DFT results

Q: What does GW (G0W0@r²SCAN) give for SrYF5 (space group C2/c)?
A: The calculated min. direct gap is 11.57 eV, the VBM quasiparticle weight Z is 0.81, the QP renormalization factor Z_CBM is 0.88, the calculated E_g (with SOC) is 11.56 eV and the calculated direct gap E_g,dir with spin-orbit coupling included is 11.56 eV.

Q: What does hybrid DFT (HSE06) give for FeAl2I8 (space group C2/m)?
A: The magnitude of the largest Fe magnetic moment within atomic spheres is 3.66 μ_B.

Q: What does r²SCAN+rVV10 give for Tl3CaPu2Te6 (space group C2/m)?
A: The Te 5p partial density of states at the Fermi level per eV per Te atom is 0.078.

Q: What does r²SCAN+rVV10 give for BaZnCl4 (space group Pbcn) (temp. 300 K)?
A: The third- to second-order force ratio F_3/F_2 in percent at classical thermal displacements is 25, the % of heat-carrying phonon scattering from 4ph processes is 21 and the percentage of lattice thermal conductivity from wave-like tunnelling is 31.

Q: What does HSE06+SOC give for SrAg2GeSe2S2 (space group C2)?
A: The intrinsic thermopower at 600 K with a scattering rate proportional to the density of states is -468 μV K⁻¹ and the intrinsic thermopower at 900 K with a scattering rate proportional to the density of states is -226 μV K⁻¹.

Task: estimate the PET-OMAD-S (machine-learned potential) result for ordered Al0.5Ga1.5O3 (space group Cm).
Answer: polycrystalline shear wave velocity 3.926 km/s and Debye temperature from elastic wave velocities 598.8 K

Task: estimate the r²SCAN+rVV10 result for SnO (space group Cmce).
Answer: distance between the nearest tin and oxygen atoms 2.14 Å

Task: estimate the r²SCAN+SOC result for hole-type charge carriers in Tl2PbZrS4 (space group C2/c) (remark: The undoped crystal's own electrons and holes change the coefficient by 10 μV/K or more up to 10¹⁸ per cm³ at 900 K, and the second set's often at heavier doping and lower temperature too. Those values hang on the gap, and on giving electrons and holes the same relaxation time. r2SCAN usually makes a gap too narrow. HSE06 gives these bands a gap of 1.19 eV).
Answer: Seebeck coefficient α for a doping density of 1e+18/cm³ at 300 K 379 μV K⁻¹, Seebeck coefficient α for a doping density of 1e+19/cm³ at 300 K 191 μV K⁻¹, Seebeck coefficient α for a doping density of 1e+20/cm³ at 300 K 58 μV K⁻¹ and Seebeck coefficient α for a doping density of 1e+21/cm³ at 300 K 24 μV K⁻¹